First-principles data

compound  space group  functional  result
CuZr  P4/nmm  GGA-PBEsol  volume of the conventional unit cell 67.47 Å³; number of atoms in the cell 4; volume per atom 16.87 Å³
Co2RhAl  P4/mmm  HSE  volume of the conventional unit cell (4 atoms) 50.95 Å³; volume per atom 12.74 Å³